DFT results

| compound | space group | theory | plasma energy ħω_p [eV] | vF,rms [×10⁵ m/s] | resistivity–mean free path product (ρλ) [×10⁻¹⁶ Ω m²] | ωp,min [eV] | max. plasma freq. [eV] | resistivity–mean free path product along the best axis [×10⁻¹⁶ Ω m²] |
|---|---|---|---|---|---|---|---|---|
| Pd6CuGa2 | #136 | r2SCAN | 5.37 | 6.28 | 11.5 | 5.01 | 5.55 | 11.1 |